Simulation summary

[r2SCAN] Cu7Zn4S8 in R3m: total magnetic moment = 0.00 μB/formula unit
[optB88-vdW] CuCeSi in P6₃/mmc, hexagonal: total magnetic moment = 0.96 μB/formula unit